DFT results

Calculations on nickel orthotellurate (R3) (temperature: 600 K) with r²SCAN+U yield a lattice thermal conductivity (kL) of 5.9 W/(m K), an isotopically pure lattice thermal conductivity of 5.9 W/(m K), a κL at 100 nm grain size of 4.2 W/(m K), a thermal diffusivity of the lattice of 1.6 mm²/s, a constant-volume heat capacity of 3.67 MJ/(m³ K) and an anharmonic phonon line width in % of frequency (heat-capacity-weighted average) of 2.8.
With DFT (r2SCAN), we obtain for BaCuF4 (Cmc2_1) (temperature: 300 K) an a-axis lattice thermal conductivity of 1.3 W/(m K), a lattice thermal conductivity along the b axis of 0.94 W/(m K) and a κL along c of 1.6 W/(m K).
Calculations on BaCu2O2 (I4_1/amd) (temperature: 300 K) with DFT (r2SCAN) yield a lattice thermal conductivity (kL) of 2.9 W/(m K), an isotopically pure lattice thermal conductivity of 2.9 W/(m K), a κL at 100 nm grain size of 2.2 W/(m K), a thermal diffusivity of the lattice of 1.3 mm²/s, a constant-volume heat capacity of 2.16 MJ/(m³ K) and an anharmonic phonon line width in % of frequency (heat-capacity-weighted average) of 4.1.
Calculations on Sn3GeTe4 (R3m) (temperature: 300 K) with r²SCAN+rVV10 yield a lattice thermal conductivity (kL) of 2.0 W/(m K), an isotopically pure lattice thermal conductivity of 2.0 W/(m K), a κL at 100 nm grain size of 1.8 W/(m K), a thermal diffusivity of the lattice of 1.5 mm²/s, a constant-volume heat capacity of 1.31 MJ/(m³ K) and an anharmonic phonon line width in % of frequency (heat-capacity-weighted average) of 3.0.
With DFT (r2SCAN), we obtain for spinel zirconium(IV) nitride (temperature: 300 K) a lattice thermal conductivity (kL) of 9.1 W/(m K), an isotopically pure lattice thermal conductivity of 9.2 W/(m K), a κL at 100 nm grain size of 5.2 W/(m K), a thermal diffusivity of the lattice of 3.9 mm²/s, a constant-volume heat capacity of 2.33 MJ/(m³ K) and an anharmonic phonon line width in % of frequency (heat-capacity-weighted average) of 3.1.
Calculations on Mg6MnVO8 (P4/mmm) (temperature: 600 K) with r²SCAN+U yield a lattice thermal conductivity (kL) of 12 W/(m K), an isotopically pure lattice thermal conductivity of 12 W/(m K), a κL at 100 nm grain size of 7.3 W/(m K), a thermal diffusivity of the lattice of 3.0 mm²/s, a constant-volume heat capacity of 3.99 MJ/(m³ K) and an anharmonic phonon line width in % of frequency (heat-capacity-weighted average) of 2.6.
With DFT (r2SCAN), we obtain for Ti3Si (P4_2/n) (temperature: 600 K) (remark: metallic, and in good metals electrons carry most of the heat; the lattice part leaves out scattering by electrons, so may be too high) a lattice thermal conductivity (kL) of 4.3 W/(m K), an isotopically pure lattice thermal conductivity of 4.3 W/(m K), a κL at 100 nm grain size of 3.1 W/(m K), a thermal diffusivity of the lattice of 1.7 mm²/s, a constant-volume heat capacity of 2.46 MJ/(m³ K) and an anharmonic phonon line width in % of frequency (heat-capacity-weighted average) of 1.4.
Calculations on Cd5TeSe4 (P3m1) (temperature: 300 K) with r²SCAN+rVV10 yield a lattice thermal conductivity (kL) of 3.1 W/(m K), an isotopically pure lattice thermal conductivity of 3.1 W/(m K), a κL at 100 nm grain size of 1.9 W/(m K), a thermal diffusivity of the lattice of 2.3 mm²/s, a constant-volume heat capacity of 1.35 MJ/(m³ K) and an anharmonic phonon line width in % of frequency (heat-capacity-weighted average) of 3.1.
With DFT (r2SCAN), we obtain for Mg2PdF8 (C2/m) (temperature: 600 K) an a-axis lattice thermal conductivity of 2.6 W/(m K), a lattice thermal conductivity along the b axis of 3.5 W/(m K) and a κL along c of 2.9 W/(m K).
Calculations on ZrPN3 (C2/c) (temperature: 600 K) with DFT (r2SCAN) yield a lattice thermal conductivity (kL) of 4.5 W/(m K), an isotopically pure lattice thermal conductivity of 4.5 W/(m K), a κL at 100 nm grain size of 3.5 W/(m K), a thermal diffusivity of the lattice of 1.4 mm²/s, a constant-volume heat capacity of 3.23 MJ/(m³ K) and an anharmonic phonon line width in % of frequency (heat-capacity-weighted average) of 2.9.
Calculations on shimazakiite-4O (calcium pyroborate) (temperature: 600 K) with DFT (r2SCAN) yield an a-axis lattice thermal conductivity of 2.3 W/(m K), a lattice thermal conductivity along the b axis of 1.9 W/(m K) and a κL along c of 1.7 W/(m K).
With DFT (r2SCAN), we obtain for AuCrS2 (R-3m) (temperature: 600 K) an a-axis lattice thermal conductivity of 8.7 W/(m K), a lattice thermal conductivity along the b axis of 8.7 W/(m K) and a κL along c of 12 W/(m K).